We ran r²SCAN+rVV10 on Rb2K2CdSb2 in R-3m and found that its volume is 47 Å³/atom.